- BaCdAsF in P4/nmm: r2SCAN+rVV10, without spin-orbit coupling, averaged at 300 K, over all directions average effective mass of holes 0.55 m₀
- GaSbO$_{4}$ (gallium antimonate) in #18: r2SCAN+rVV10, averaged at 300 K average effective mass of holes 6.61 m₀